{"compound": "ThPoO", "space_group": "#129", "method": "r2SCAN shifted to the HSE06 gap+SOC", "calculated onset above band gap [eV]": 0.14, "onset of direct absorption at 10 per μm [eV]": 2.11, "direct absorption at 589 nm [per μm]": 9.9, "efficiency of an ideal solar cell 0.5 μm thick by direct absorption [%]": 12.4}
{"compound": "GaAlSc2N4", "space_group": "#6", "system": "superlattice, 1/1 stacking", "method": "MACE-MPA-0 (machine-learned potential)", "energy of formation [eV per atom]": -1.29}
{"compound": "amorphous Sb36Ge30Te34", "method": "r2SCAN+rVV10", "remark": "a learned potential made the glass; its conductivities tend to be high", "Cahill-Pohl minimum thermal conductivity at 300 K [W/(m K)]": 0.30, "Cahill-Pohl minimum thermal conductivity at high temperature [W/(m K)]": 0.30, "longitudinal speed of sound [km/s]": 2.55, "transverse speed of sound [km/s]": 1.42}
{"compound": "half-Heusler TiFeTe", "method": "r2SCAN shifted to the HSE06 gap", "direct absorption at 589 nm [per μm]": 0.00, "efficiency of an ideal solar cell 0.5 μm thick by direct absorption [%]": 7.1}
{"compound": "TiMnN2", "space_group": "#13", "method": "r2SCAN meta-GGA", "net moment [μB per atom]": 0.00}
{"compound": "C12H16MoO6S4", "space_group": "#2", "method": "r2SCAN+rVV10", "field gradient Vzz (Mo) [×10²¹ V/m²]": 16.8, "field gradient's asymmetry (Mo)": 0.64, "quadrupole coupling size (Mo) [MHz]": 8.95, "highest NQR line (Mo) [MHz]": 2.51}
{"compound": "Mn2NbTi", "space_group": "#225", "method": "r2SCAN meta-GGA", "colour CIELAB (L*)": 81, "colour CIELAB (a*)": -2, "colour CIELAB (b*)": -2, "colour CIELAB (C*)": 3}
{"compound": "Ta3VRu2", "space_group": "P4/mmm", "method": "r2SCAN meta-GGA", "elastic constant (C11) [GPa]": 402, "elastic constant (C12) [GPa]": 181, "elastic constant (C13) [GPa]": 167, "elastic constant (C33) [GPa]": 410, "elastic constant (C44) [GPa]": 86.3, "elastic constant (C66) [GPa]": 94.2}
{"compound": "BaGa2Se2S2", "space_group": "Cccm", "method": "r2SCAN+rVV10", "mean on site force constant (Ba) [N/m]": 64, "mean on site force constant (Ga) [N/m]": 176, "mean on site force constant (Se) [N/m]": 123, "mean on site force constant (S) [N/m]": 125}
{"compound": "SnZnF6", "space_group": "#148", "system": "Al_Zn, in the growth limit that most favours this defect", "method": "r2SCAN with HSE06 band edges", "remark": "further charges may be stable", "formation energy with Fermi level in mid gap [eV]": -1.11}
{"compound": "Pb2F3", "space_group": "#194", "method": "r2SCAN+rVV10", "net moment [μB per atom]": 0.00}
{"compound": "a-TiO2–SiO2–La2O3–Nb2O5 (57.5 mol% TiO2, 27.6 mol% SiO2, 7.5 mol% La2O3, 7.5 mol% Nb2O5)", "method": "r2SCAN+rVV10", "remark": "a learned potential made the glass", "density [g/cm³]": 4.05}
{"compound": "YRh2Ga3", "space_group": "Cmcm", "method": "r2SCAN meta-GGA", "interband ε2 (3 eV)": 10, "interband ε2 (5 eV)": 9.1}
{"compound": "antifluorite Be2C", "method": "MS2", "energy of formation [eV per atom]": -0.26, "measured": "formation enthalpy = -28 kcal/mol (cubic)"}
{"compound": "VCrLi2O4", "space_group": "#10", "method": "r2SCAN+U", "energy above hull [meV/atom]": 3, "density [g/cm³]": 4.25}
{"compound": "Zr5SbP2", "space_group": "#140", "method": "r2SCAN meta-GGA", "width of hyperbolic range [eV]": 0.00, "mean interband ε2 from 800 to 2500 nm": 40}
{"compound": "LuLiOSe", "space_group": "#129", "method": "r2SCAN meta-GGA", "quadrupole coupling size (Lu) [MHz]": 1797, "highest NQR line (Lu) [MHz]": 385, "field gradient Vzz (O) [×10²¹ V/m²]": 0.54, "field gradient's asymmetry (O)": 0.00, "quadrupole coupling size (O) [MHz]": 0.334, "highest NQR line (O) [MHz]": 0.100}
{"compound": "Ba2SrCa", "space_group": "F-43m", "method": "r2SCAN meta-GGA", "plasma frequency [eV]": 1.40, "rms Fermi velocity [×10⁵ m/s]": 2.27, "resistivity times mean free path [×10⁻¹⁶ Ω m²]": 61.9}
{"compound": "Zn2Pt2Ta", "space_group": "#65", "method": "r2SCAN meta-GGA", "states at Fermi level with spin-orbit coupling [per eV per atom]": 0.34, "cohesive energy with spin-orbit coupling [eV/atom]": 4.64}
{"compound": "Ti3YN4", "space_group": "#194", "method": "PET-OMAD-S (machine-learned potential)", "remark": "without LO-TO splitting", "top optical phonon [cm⁻¹]": 609}
{"compound": "SnSr2Si2", "space_group": "#65", "method": "r2SCAN meta-GGA", "field gradient Vzz (Sr) [×10²¹ V/m²]": 2.58, "field gradient's asymmetry (Sr)": 0.23, "quadrupole coupling size (Sr) [MHz]": 19.0, "highest NQR line (Sr) [MHz]": 3.15, "field gradient Vzz (Sn) [×10²¹ V/m²]": -23.6, "field gradient's asymmetry (Sn)": 0.73}
{"compound": "Pt2Pd3Ta2", "space_group": "#12", "method": "r2SCAN meta-GGA", "remark": "metallic, and in good metals electrons carry most of the heat", "bulk over shear modulus": 2.73, "longitudinal sound speed [km/s]": 4.76, "transverse sound speed [km/s]": 2.36, "mean sound speed [km/s]": 2.65, "Debye temperature [K]": 316, "minimum lattice thermal conductivity [W/(m K)]": 0.85}
{"compound": "delafossite LaCuO2", "space_group": "R-3m", "method": "GW (G₀W₀@r2SCAN)", "quasiparticle weight at conduction bottom": 0.80}
{"compound": "PbSeBr6", "space_group": "#148", "method": "r2SCAN+SOC", "valence spin splitting [meV]": 0.00, "valence spin splitting coefficient α [eV Å]": 0.00, "conduction spin splitting [meV]": 0.00, "conduction spin splitting coefficient α [eV Å]": 0.00}